Simulation summary

| Formula | Space group | Case | Functional | Remark | Result |
|---|---|---|---|---|---|
| MnSb2F12 | P-1 | (011) surface, ending in F over F and F, from the bulk band edges | r2SCAN+U+rVV10 | - | surface electron affinity 5.92 eV |
| tetragonal strontium cobalt copper nitride Sr2CoCuN | P4/mmm | - | r2SCAN | - | highest NQR line (N) 0.949 MHz |
| monoclinic bismuth scandium sulfide BiScS3 | P21/m | hydrogen interstitial defect (H_i), in the growth limit that most favours this defect | r2SCAN+rVV10 with HSE06 band edges | - | formation energy with Fermi level in mid gap 0.91 eV |
| triclinic C4H8N10O2 | P-1 | - | r2SCAN+rVV10 | - | electrons per atom (filled shells, C 2p) 2.2; band centre from the valence band top (filled shells, C 2p) -6.22 eV; electrons per atom (filled shells, H 1s) 0.5; band centre from the valence band top (filled shells, H 1s) -7.45 eV; electrons per atom (filled shells, O 2p) 4.7; band centre from the valence band top (filled shells, O 2p) -3.48 eV |
| CaAg5 | F-43m | - | PBEsol | - | density of states within about 0.4 eV of the Fermi level 0.413 states/eV per atom; shear modulus (Hill average) 26.32 GPa; Young's modulus (Hill average) 71.58 GPa; elastic constant C11 111.7 GPa; elastic constant C12 71.90 GPa; elastic constant C44 31.76 GPa |
| ScZn2 | P63/mmc | - | r2SCAN | - | plasma energy (a) 3.5 eV; plasma energy (c) 2.8 eV |
| monoclinic barium aluminum phosphide Ba3Al2P4 | C2/c | temperature: 300 K | r2SCAN+rVV10 | - | frequency below which heat is carried (50%) 32 cm-1; frequency below which heat is carried (90%) 106 cm-1 |
| 2H-WTe2 | P63/mmc | Tm on W's site, in the growth that favours it most | r2SCAN+rVV10 with HSE06 band edges | further charges may be stable | formation energy with Fermi level at valence band top (charge +1) 2.52 eV; formation energy with Fermi level at valence band top (charge 0) 2.63 eV; formation energy with Fermi level at valence band top (charge -1) 3.05 eV |
| monoclinic intermetallic La3Zn2Al4 | C2/m | - | r2SCAN | - | field gradient Vzz (Zn) 5.55 ×10²¹ V/m²; field gradient's asymmetry (Zn) 0.13; quadrupole coupling size (Zn) 16.4 MHz; highest NQR line (Zn) 4.90 MHz |
| rhombohedral LaAgTeS | R-3m | - | HSE06 | - | theoretical least direct gap 2.57 eV; theoretical band gap with spin-orbit coupling 2.18 eV; theoretical least direct gap with spin-orbit coupling 2.33 eV |
| rhombohedral intermetallic IrBi4 | R-3m | - | r2SCAN+rVV10 | - | mean Bader charge (Ir) -0.99 e; mean Bader charge (Bi) 0.25 e |
| cubic NiAl (110) deposited on cubic LaPt2 (110) | - | - | r2SCAN+rVV10 | - | work of separation 3.00 J/m²; shortest distance across 2.56 Å; contact potential 1.42 eV |